Calculated properties

[r2SCAN shifted to the HSE06 gap] Fe1 Pt1 Sb2 Ti2 in I-42d, tetragonal: calculated onset–gap separation (E_onset − E_gap) = 0.40 eV, direct-transition absorption onset at α = 10 × 10⁴ cm⁻¹ = 2.12 eV, absorption coefficient at 589 nm from direct transitions = 7.9 per μm, ideal solar cell efficiency for a 0.5 μm thick absorber with direct absorption only = 19.1 %
[r2SCAN+rVV10 with HSE06 band edges] cubic GaAs (110) with a tetragonal ZnF₂ (100) overlayer: hole barrier from ZnF₂ into GaAs = -4.85 eV, electron barrier from GaAs into ZnF₂ = 0.00100 eV
[r2SCAN meta-GGA] Al1 Cr1 Mn1 V1 in F-43m, cubic: heat of formation = -0.28 eV atom⁻¹
[r2SCAN meta-GGA] TiNi4Al5 in P4/mmm: modulus of elasticity in shear = 82.1 GPa, elastic modulus (E) = 210 GPa, Poisson ratio = 0.28, calculated density = 5.51 g/cm^3, hydrostatic bulk modulus = 161 GPa, universal anisotropy index A^U = 1.7
[r2SCAN+rVV10] monolayer PbI₂ contacted by W (110) (remark: the sheet didn't stay whole): work of separation without relaxation = 2.36 J m⁻², height of the monolayer above the substrate surface = 2.40 Å, WF of the contact = 4.91 eV, change in vacuum level upon adsorption of the 2D material = -0.268 eV
[r2SCAN + SOC] pyrochlore terbium titanate, free carriers (electrons): thermoelectric power (TEP) at 600 K with doping of 1e+18 per cubic centimetre = -729 uV/K, thermoelectric power (TEP) at 600 K with doping of 1e+19 per cubic centimetre = -532 uV/K, thermoelectric power (TEP) at 600 K with doping of 1e+20 per cubic centimetre = -340 uV/K, thermoelectric power (TEP) at 600 K with doping of 1e+21 per cubic centimetre = -185 uV/K
[r2SCAN+rVV10 with HSE06 band edges] Br7 Cs2 Ge2 Rb1 in C2/m, monoclinic, vacant germanium site, in equilibrium with the phases into which the crystal would decompose (remark: further charges may be stable): formation energy at the VBM for charge state -1 = 0.82 eV, formation energy at the VBM for charge state -2 = 1.20 eV
[r2SCAN meta-GGA] SrAg2SnS3Se in P1: mean atomic volume = 24.8 A^3/atom
[r2SCAN meta-GGA] HfZrO4 in P4/nbm: V_zz at the Hf nucleus = 6.07 ×10²¹ V/m², asymmetry parameter of the electric field gradient at Hf = 0.00, Hf quadrupolar coupling constant C_Q (absolute value) = 495 MHz, highest-frequency Hf NQR line = 106 MHz, V_zz at the Zr nucleus = -7.07 ×10²¹ V/m², asymmetry parameter of the electric field gradient at Zr = 0.00
[GGA-PBEsol] Nb4 Ni9 Ti2 in Cm, monoclinic: mean atomic volume = 12.9 A^3/atom
[HSE06 hybrid DFT] Ba2 O3 Pd1 in Immm, orthorhombic: calculated direct gap E_g^dir = 2.13 eV, calculated energy gap including spin-orbit interaction = 1.69 eV
[r2SCAN with HSE06 band edges] crystalline Ta₃MoN₄ on an a-HfO₂ substrate, with 7 interfacial O atoms per nm² (remark: a learned potential made the glass; doubtful): Schottky barrier to the valence band = 2.667 eV